First-principles data

We ran AM05 on NiAgBi4 (space group P4/mmm, No. 123) and found that its calculated bandgap is 0.00 eV.
We ran DFT-r2SCAN on Cs2NaAu2 (space group C2/c) and found that its maximum ρλ over the transport axes is 73.2 ×10⁻¹⁶ Ω m².